When In2RuO6 in P-31m is calculated with DFT (r2SCAN), the cell volume V (Z = 1) is 105.4 Å³. When ScNb2O6 in P42/mnm is calculated with r²SCAN0, the cell volume V is 210.4 Å³ and the number of formula units Z is 2. When CdSnSTe in P4/mmm is calculated with PET-MAD-S 1.6 (machine-learned potential), the cell volume V is 106.3 Å³ and the number of formula units Z is 1. We ran PET-OMat-S (machine-learned potential) on LiZn2 in P6/mmm and found that its cell volume V is 46.09 Å³ and its number of formula units Z is 1. When Li4ZnN2 in C2/m is calculated with PET-OMat-S (machine-learned potential), the cell volume V (14 atoms) is 146.7 Å³. We ran PBE+U on EuCo2Ga3 in Cmcm and found that its cell volume V is 410.2 Å³ and its number of atoms in the cell is 24. When WO3 in Pbca is calculated with DFT (PBE), the cell volume V is 458.0 Å³ and the number of formula units Z is 8. When HfMoN2 in P4/mmm is calculated with optB88-vdW, the cell volume V (Z = 1) is 44.33 Å³ and the volume per atom is 11.08 Å³. We ran WC on C15 TaV2 in Fd-3m and found that its cell volume V is 352.3 Å³ and its number of formula units Z is 8. When rhombohedral BiAlO3 in R3c is calculated with DFT (r2SCAN), the cell volume V (hexagonal axes) is 332.7 Å³ and the number of formula units Z is 6. We ran mBEEF on RbO in Cmce and found that its cell volume V is 369.6 Å³ and its number of atoms in the cell is 16. We ran PET-MAD-S 1.6 (machine-learned potential) on CuBi in R-3m (remark: doubtful: it relaxed to a cell whose proportions differ from the given one's by over 8%) and found that its cell volume V (hexagonal axes) is 130.1 Å³ and its number of atoms in the cell is 6.